Computed values

A neutral vanadium monovacancy in calcium metavanadate (CaV2O6) (C2/m) (V-rich growth conditions) was studied in r2SCAN meta-GGA, where its formation energy equals 11.55 eV. NbPr2SbO8 (I-4m2) was studied in HSE06 hybrid DFT (remark: 4f levels left out), where its calculated band gap equals 5.06 eV. Within r2SCAN meta-GGA, Cu2NiSc3 (Cmmm) is found to have a shear modulus of 45.0 GPa, a Young's modulus of 118 GPa, a Poisson ratio of 0.31, a density of 5.38 g/cm³, a hydrostatic bulk modulus of 102 GPa and a universal anisotropy index of 0.03. Zn3Mg4O7 (I4/mmm) was studied in PET-OMAD-S (machine-learned potential), where its volume equals 9.5 Å³ per atom. Within HSEsol, CrRbF6 (R-3) (-3.6% biaxial strain in (0001), no Poisson relaxation) is found to have a lowest optical phonon at the zone centre (negative if imaginary) of -206.3 cm⁻¹. a hexagonal TaB2(10-11)/cubic In2O3(110) stack was studied in r2SCAN+rVV10, where its shortest distance across equals 1.43 Å and its interface dipole equals 0.44 eV. Within r2SCAN meta-GGA, YGe (I41/amd) is found to have an absorption of a small sphere in water (400 to 700 nm) of 13 μm²/μm³ and an absorption of a small sphere in water (700 to 1350 nm) of 6.5 μm²/μm³. Within r2SCAN meta-GGA, Au2Ca5N4 (P4/ncc) is found to have a nearest neighbours (Au–N) of 2.08 Å and a nearest neighbours (Ca–N) of 2.36 Å. GaNb4Si (P4/mcc) was studied in r2SCAN meta-GGA, where its field gradient Vzz (Nb) equals -3.32 ×10²¹ V/m², its field gradient's asymmetry (Nb) equals 0.24, its quadrupole coupling size (Nb) equals 25.7 MHz, its highest NQR line (Nb) equals 4.26 MHz, its field gradient Vzz (Ga) equals 6.51 ×10²¹ V/m² and its field gradient's asymmetry (Ga) equals 0.00. Within r2SCAN shifted to the HSE06 gap, RbK2In3F12 (R-3m) is found to have a refractive index at 589 nm (across c) of 1.40 and a refractive index at 589 nm (along c) of 1.42. Within r2SCAN meta-GGA, a film of HfPd on a-SiO2 (remark: a learned potential made the glass) is found to have an effective work function of 3.993 eV and a work function of the parted electrode of 3.864 eV. amorphous Zr54La46 oxide was studied in r2SCAN+rVV10 (remark: a learned potential made the glass), where its Cahill-Pohl minimum thermal conductivity at 300 K equals 0.85 W/(m K), its Cahill-Pohl minimum thermal conductivity at high temperature equals 0.95 W/(m K), its longitudinal speed of sound equals 5.07 km/s and its transverse speed of sound equals 2.54 km/s.